Simulation summary

At the r2SCAN level, LuNi4P2 (P42/mnm) shows a unit cell volume (Z = 2) of 173.3 Å³. At the rev-vdW-DF2 level, HfSe2 (Pa-3) shows a cell volume V of 286.5 Å³ and a number of formula units Z of 4. At the r2SCAN level, iron monoaluminide (P4/mmm, tetragonal) shows a unit cell volume of 25.26 Å³, a number of formula units Z of 1 and a volume per atom of 12.63 Å³. At the r2SCAN-L level, Sc$_{2}$Cu$_{2}$GeSiSb$_{2}$ (P$\bar{4}$m2, tetragonal) shows a conventional cell volume of 148.8 Å³ and a number of atoms in the cell of 8. At the HSE06 level, TiMo (Fd$\bar{3}$m, cubic) shows a conventional cell volume of 251.9 Å³ and a number of atoms in the cell of 16. At the PBE level, gold shows a volume of the conventional unit cell of 72.52 Å³ and a number of atoms in the cell of 4. At the r2SCAN level, strontium hexafluoroplumbate (R$\bar{3}$, rhombohedral) shows a unit cell volume (hexagonal axes) of 473.9 Å³, a number of atoms in the cell of 24 and a volume per atom of 19.74 Å³. According to r2SCAN, Hf$_{3}$ZnO (Cmcm, orthorhombic) has a cell volume V (Z = 4) of 323.4 Å³. At the HSE06 level, HfZrNi$_{4}$Cu$_{6}$ (Immm, orthorhombic) shows a cell volume (24 atoms) of 318.2 Å³. At the r2SCAN+rVV10 level, Ge$_{2}$Al$_{2}$O$_{5}$ (P$\bar{3}$m1, trigonal) shows a volume of the conventional unit cell (9 atoms) of 97.56 Å³. At the optB86b-vdW level, LaCrH6 (R-3m) (remark: not the ground state) shows a cell volume V (hexagonal axes, 24 atoms) of 223.7 Å³. According to PBEsol+D3, Mg3HgTeSe3 (R3m) has a volume of the conventional unit cell (hexagonal axes) of 660.0 Å³ and a number of formula units Z of 3. At the r2SCAN level, VPt$_{2}$ (Cmcm, orthorhombic) shows a volume of the conventional unit cell (12 atoms) of 173.7 Å³. At the PET-OMat-S (machine-learned potential) level, TlPd$_{5}$As (P4/mmm, tetragonal) shows a unit cell volume of 118.7 Å³, a number of atoms in the cell of 7 and a volume per atom of 16.96 Å³. According to r2SCAN, MgCd2Zn2Te5 (I-4m2) has a cell volume V of 643.7 Å³ and a number of formula units Z of 2. At the HISS level, VCr$_{3}$Se$_{5}$S (P1, triclinic) shows a volume of the unit cell of 200.3 Å³ and a number of atoms in the cell of 10. At the HSE06 level, Cu$_{4}$TiS$_{4}$ (I$\bar{4}$2m, tetragonal) shows a volume of the unit cell of 318.8 Å³ and a number of atoms in the cell of 18. According to MACE-MPA-0 (machine-learned potential), Ta$_{3}$NbMo$_{3}$Pt (Pmmm, orthorhombic) has a conventional cell volume (8 atoms) of 134.9 Å³ and a volume per atom of 16.86 Å³. At the r2SCAN level, RuRh (P-3m1) shows a unit cell volume of 54.50 Å³ and a number of atoms in the cell of 4. According to PBEsol, Al$_{9}$Tl$_{3}$N$_{2}$ (P$\bar{3}$m1, trigonal) has a unit cell volume of 253.8 Å³, a number of formula units Z of 1 and a volume per atom of 18.13 Å³. At the rev-vdW-DF2 level, SiGe (I2$_{1}$3, cubic) shows a unit cell volume of 316.3 Å³ and a number of formula units Z of 8. According to PBE+U, La$_{3}$Ga$_{5}$VO$_{14}$ (P321, trigonal) has a cell volume of 307.3 Å³ and a number of atoms in the cell of 23. At the Stillinger-Weber (force field) level, Cd$_{3}$ZnSeTe$_{3}$ (Cm, monoclinic) shows a conventional cell volume of 493.7 Å³ and a number of formula units Z of 2. According to PET-OMat-S (machine-learned potential), Ti$_{3}$Ta$_{3}$C$_{4}$N$_{2}$ (P4mm, tetragonal) has a unit cell volume (12 atoms) of 127.3 Å³. At the r2SCAN level, Ti$_{10}$O$_{13}$N$_{3}$ (Cm, monoclinic) shows a unit-cell volume of 558.0 Å³ and a number of formula units Z of 2. According to HSE06, MgLi$_{2}$SnS$_{4}$ (I$\bar{4}$2m, tetragonal) has a conventional cell volume (Z = 2) of 352.9 Å³. At the SevenNet-l3i5 (machine-learned potential) level, RhCo (Fd-3m) shows a cell volume V (32 atoms) of 401.8 Å³. According to PET-OMat-S (machine-learned potential), LaCsSe$_{2}$ (R$\bar{3}$m, rhombohedral) has a cell volume (hexagonal axes) of 442.2 Å³, a number of formula units Z of 3 and a volume per atom of 36.85 Å³. According to rev-vdW-DF2, fluorine (I$\bar{4}$3m, cubic) has a conventional cell volume of 337.0 Å³ and a number of atoms in the cell of 16. At the r2SCAN level, Ca$_{2}$CrHf$_{4}$V$_{2}$Si$_{3}$O$_{24}$ (C2, monoclinic) shows a volume of the conventional unit cell (72 atoms) of 1082 Å³. At the r2SCAN+D4 level, montroydite (mercury(II) oxide) (Pnma, orthorhombic) shows a cell volume V (8 atoms) of 131.0 Å³ and a volume per atom of 16.37 Å³. According to LDA, Si3C5 (P-43m) has a volume of the conventional unit cell (Z = 1) of 72.49 Å³.